Simulation summary

r²SCAN+rVV10 gives a TaN(101̄1) [P6̄m2]/RbPrSe₂(0001) [R3̄m] stack (remark: this method failed a lab check: work of separation) a work of separation of 0.27 J/m².
r²SCAN+rVV10 gives a RuAl(110) [Pm3̄m]/TaN(100) [Fm3̄m] stack a work of separation of 3.55 J/m², a shortest distance across of 2.15 Å and a contact potential of 1.70 eV.
r²SCAN+rVV10 predicts that a TiB(210) [Pnma]/MgAg(110) [Pm3̄m] stack has a work of separation of 2.32 J/m², a shortest distance across of 2.26 Å and a contact potential of 0.10 eV.
r²SCAN+rVV10 predicts that a MnSb(101̄0) [P6₃/mmc]/GdScO₃(001) [Pnma] stack (remark: this method failed a lab check: work of separation) has a work of separation of 1.17 J/m².
r²SCAN+rVV10 predicts that P4/mmm Sr2Nb5O9(001) on Pmmn TaNi3(001) has a work of separation of 2.18 J/m², a shortest distance across of 2.08 Å and a contact potential of -2.07 eV.
r²SCAN+rVV10 gives R-3m CdCl2(0001) on Pnma GeSe(100) a work of separation of 0.23 J/m², a shortest distance across of 3.39 Å and an interface dipole of -0.07 eV.
r²SCAN+rVV10 gives a CdSe(110) [F4̄3m]/K₂O(110) [Fm3̄m] stack a work of separation of 1.13 J/m², a shortest distance across of 2.16 Å and an interface dipole of 3.25 eV.
r²SCAN+rVV10 gives a Xe(100) [Fm3̄m]/YPtSb(100) [F4̄3m] stack a work of separation of 0.222 J/m², a shortest distance across of 3.21 Å and an interface dipole of -0.699 eV.